Q: What does r2SCAN give for LiSrNp<sub>2</sub>O<sub>8</sub> (space group C2/m)?
A: The E<sub>hull</sub> is 108 meV/atom, the cohesive energy per atom is 5.74 eV per atom, the electronic density of states at the Fermi level N(E<sub>F</sub>) is 0.53 per eV per atom, the bare Sommerfeld coefficient is 14.9 mJ/(mol K²), the mass density is 6.53 g cm⁻³ and the formation enthalpy with spin-orbit coupling is -2.882 eV per atom.

Task: estimate the r2SCAN result for Sc2RuGa8 (space group P4/mmm).
Answer: E<sub>hull</sub> 10 meV/atom, cohesive energy per atom 3.86 eV per atom, electronic density of states at the Fermi level N(E<sub>F</sub>) 0.27 per eV per atom, bare Sommerfeld coefficient 7.0 mJ/(mol K²) and mass density 6.70 g cm⁻³

Task: estimate the r2SCAN+rVV10 result for BaSnP (space group P4/nmm).
Answer: E<sub>hull</sub> 26 meV/atom, cohesive energy per atom 3.96 eV per atom, electronic density of states at the Fermi level N(E<sub>F</sub>) 0.34 per eV per atom, bare Sommerfeld coefficient 2.43 mJ/(mol K²), mass density 4.94 g cm⁻³ and formation enthalpy with spin-orbit coupling -0.877 eV per atom

Task: estimate the PBEsol+DMFT result for Fe<sub>2</sub>SiSe (space group Cmcm).
Answer: Sommerfeld constant 44.92 mJ/(mol K²)